[PET-OMAD-S+D3(BJ) (machine-learned potential)] GaBNAs (space group P-6m2), -1% biaxial strain in the (0001) plane: E_strain = 5.132 meV per atom, average in-plane normal stress (+ tensile, − compressive) = -5.594 GPa